When ScCd2 (P6/mmm) is calculated with DFT (LDA), the lowest optical phonon frequency at Γ (imaginary shown as negative) is 63.21 cm^-1.

When CoAg3Sn4 (P-3m1) is calculated with DFT-PBEsol, the lowest optical phonon frequency at Γ (imaginary shown as negative) is 56.74 cm^-1.